Calculated properties

r2SCAN+rVV10 predicts that ZnGaSe₂ [No. 6] has a ΔEf of -0.73 eV per atom. DFT-r2SCAN gives HfZr₂Ni₉ [No. 123] an interband part of Im ε(ω) at a photon energy of 0.5 eV of 7.3, an interband part of Im ε(ω) at a photon energy of 0.75 eV of 16, an interband part of Im ε(ω) at a photon energy of 1 eV of 15, an interband part of Im ε(ω) at a photon energy of 1.25 eV of 19, an interband part of Im ε(ω) at a photon energy of 1.5 eV of 43 and an interband part of Im ε(ω) at a photon energy of 2 eV of 45. DFT (LDA) predicts that CdTiBr₆ [No. 148] has a calculated minimum direct band gap of 1.263 eV. DFT-r2SCAN gives BeZnSi2P4 [I-4] (at 600 K) a median heat-carrier MFP of 190 nm, a v_median of heat-carrying phonons of 3.9 km/s and a median phonon scattering time for heat-carrying modes of 41 ps. SOGGA11-X gives LiBaAs [No. 194] a calculated energy band gap of 3.01 eV. DFT-r2SCAN predicts that Sc8P4Se3 [C2/m] has a nearest-neighbour Sc–P distance of 2.58 Å and a nearest-neighbour Sc–Se distance of 2.67 Å. DFT-r2SCAN predicts that Y₂AuSn [No. 38] has a bulk modulus B0 of 78 GPa. DFT-r2SCAN predicts that W₂CoIr [No. 123] has a density of states at the Fermi level with spin-orbit coupling of 0.44 per eV per atom and a cohesive energy with SOC of 6.60 eV per atom.